First-principles data

When La2FeCuC (space group P4/mmm) is calculated with r2SCAN (remark: metallic, and in good metals electrons carry most of the heat), the bulk modulus divided by modulus of rigidity is 2.06, the longitudinal wave velocity is 4.49 km/s, the shear-wave speed cs is 2.43 km/s, the average elastic wave velocity vm is 2.72 km/s, the characteristic Debye temperature Θ is 293 K and the minimum lattice thermal conductivity κ_min is 0.68 W m-1 K-1.

We ran r2SCAN on GeSi3 (space group No. 115) and found that its bulk modulus divided by modulus of rigidity is 1.37, its longitudinal wave velocity is 7.55 km/s, its shear-wave speed cs is 4.59 km/s, its average elastic wave velocity vm is 5.07 km/s, its characteristic Debye temperature Θ is 549 K and its minimum lattice thermal conductivity κ_min is 1.2 W m-1 K-1.